## La<sub>2</sub>Ru<sub>2</sub>CP<sub>2</sub> [C2/m, monoclinic]
r2SCAN results
states at the Fermi level: 0.53 per eV per atom

## Rh4Sn3P [Pm]
r2SCAN results
states at the Fermi level: 0.45 per eV per atom